DFT results

YRu3O9 [Cmc21] was studied in r2SCAN+rVV10, where its sliding barrier ΔE_slide equals 1.44 meV/Å².
V₅Se₂ [I4/mmm, tetragonal] was studied in r2SCAN+rVV10, where its sliding barrier ΔE_slide equals 5.65 meV/Å² and its barrier height for layer gliding (at the higher-barrier gap where there are two) equals 5.65 meV/Å².
Within optB86b-vdW, ScSe₃ [P2₁/m, monoclinic] is found to have a sliding barrier ΔE_slide of 5.73 meV/Å² and a barrier height for layer gliding (at the higher-barrier gap where there are two) of 5.73 meV/Å².